Simulation summary

crystal & space group & method & remark & result \\
\hline
TiNi2 & Immm & AM05 & doubtful: it relaxed to a cell whose proportions differ from the given one's by over 8% & unit cell volume (Z = 2) 71.20 Å³ \\
RbSO2F & P2_1/m & r²SCAN+rVV10 & - & unit cell volume 183.5 Å³; number of atoms in the cell 10; volume per atom 18.35 Å³ \\